Simulation summary

compound, space group, method, result
Hf3CoCu2Al3, P-62m, r2SCAN meta-GGA, Hf 5d electron count per atom (filled states) 3.1; mean energy of the filled hafnium 5d states measured from the Fermi level -2.08 eV; Co 3d electron count per atom (filled states) 8.0; mean energy of the filled cobalt 3d states measured from the Fermi level -1.65 eV; Cu 3d electron count per atom (filled states) 9.6; mean energy of the filled copper 3d states measured from the Fermi level -3.66 eV
PdIrVS4, Imma, r2SCAN meta-GGA, Pd 4d electron count per atom (filled states) 9.0; mean energy of the filled palladium 4d states measured from the Fermi level -2.92 eV; Ir 5d electron count per atom (filled states) 7.5; mean energy of the filled iridium 5d states measured from the Fermi level -3.28 eV; V 3d electron count per atom (filled states) 3.7; mean energy of the filled vanadium 3d states measured from the Fermi level -2.07 eV
Ba2NiPt6Si, R-3m, r2SCAN meta-GGA, Ba 5p electron count per atom (filled states) 6.0; mean energy of the filled barium 5p states measured from the Fermi level -13.14 eV; Ni 3d electron count per atom (filled states) 8.9; mean energy of the filled nickel 3d states measured from the Fermi level -1.60 eV; Pt 5d electron count per atom (filled states) 9.1; mean energy of the filled platinum 5d states measured from the Fermi level -2.99 eV
Ca3Au4Zn2, #12, r2SCAN meta-GGA, Au 5d electron count per atom (filled states) 9.8; mean energy of the filled gold 5d states measured from the Fermi level -4.80 eV; Zn 3d electron count per atom (filled states) 10; mean energy of the filled zinc 3d states measured from the Fermi level -7.54 eV
Y6As2PTe3, C2/m, r2SCAN+rVV10, Y 4d electron count per atom (filled states) 2.1; As 4s electron count per atom (filled states) 1.5; mean energy of the filled arsenic 4s states measured from the Fermi level -11.39 eV; As 4p electron count per atom (filled states) 4.0; mean energy of the filled arsenic 4p states measured from the Fermi level -3.30 eV; P 3p electron count per atom (filled states) 3.9
Ca3Pt3Cu, #63, r2SCAN meta-GGA, Pt 5d electron count per atom (filled states) 9.4; mean energy of the filled platinum 5d states measured from the Fermi level -3.08 eV; Cu 3d electron count per atom (filled states) 9.8; mean energy of the filled copper 3d states measured from the Fermi level -2.54 eV
Sc2Ti2CBi2, #139, r2SCAN meta-GGA, Sc 3d electron count per atom (filled states) 1.9; mean energy of the filled scandium 3d states measured from the Fermi level -2.38 eV; Ti 3d electron count per atom (filled states) 2.9; mean energy of the filled titanium 3d states measured from the Fermi level -2.17 eV; C 2p electron count per atom (filled states) 3.5; mean energy of the filled carbon 2p states measured from the Fermi level -3.65 eV
La3Rh2Ag2Ge4, Immm, r2SCAN meta-GGA, La 5d electron count per atom (filled states) 2.1; mean energy of the filled lanthanum 5d states measured from the Fermi level -2.34 eV; La 4f electron count per atom (filled states) 0.2; mean energy of the filled lanthanum 4f states measured from the Fermi level -1.89 eV; Rh 4d electron count per atom (filled states) 8.3; mean energy of the filled rhodium 4d states measured from the Fermi level -2.97 eV
Mg3Au4Ga, #123, r2SCAN meta-GGA, Au 5d electron count per atom (filled states) 9.8; mean energy of the filled gold 5d states measured from the Fermi level -5.17 eV; Ga 4s electron count per atom (filled states) 1.5; mean energy of the filled gallium 4s states measured from the Fermi level -6.54 eV; Ga 4p electron count per atom (filled states) 2.9; mean energy of the filled gallium 4p states measured from the Fermi level -3.99 eV
Fe4OF6, #15, r2SCAN+U, Fe 3d electron count per atom (filled states) 6.1; Fe 3d-band center vs. VBM (occupied states) -3.35 eV; O 2p electron count per atom (filled states) 5.3; O 2p-band center vs. VBM (occupied states) -3.96 eV; F 2p electron count per atom (filled states) 5.7; F 2p-band center vs. VBM (occupied states) -5.42 eV
EuAgW2O8, #12, r2SCAN meta-GGA, Ag 4d electron count per atom (filled states) 9.9; Ag 4d-band center vs. VBM (occupied states) -1.14 eV; Eu 5d electron count per atom (filled states) 1.1; Eu 5d-band center vs. VBM (occupied states) -3.73 eV; Eu 4f electron count per atom (filled states) 6.2; Eu 4f-band center vs. VBM (occupied states) -1.19 eV
CaNi4Ir2, #139, r2SCAN meta-GGA, Ni 3d electron count per atom (filled states) 8.9; mean energy of the filled nickel 3d states measured from the Fermi level -1.76 eV; Ir 5d electron count per atom (filled states) 8.0; mean energy of the filled iridium 5d states measured from the Fermi level -3.55 eV